Computed values

At the AMSET without the carriers' screening of phonons (r²SCAN's bands fitted to HSE06's, with spin-orbit coupling) level, the Ba-La-Bi compound Ba3LaBi3 in R3c (temperature: 900, bands: hse06, carriers: holes, doping: 19) shows a μ_p at 900 K from AMSET of 43 cm²/(V s), a μ_h (AMSET, 900 K, second-best axis) of 42 cm²/(V s), a Fröhlich scattering fraction for holes in the impurity-free crystal at 900 K of 98 %, a Fröhlich scattering rate for holes in the pristine material at 900 K of 156.9 per ps, a hole drift mobility μ computed using AMSET at a carrier density of 10¹⁹ cm⁻³ and 900 K of 40 cm²/(V s) and a hole conductivity σ_p from AMSET (10¹⁹ holes/cm³, 900 K) of 84 S/cm.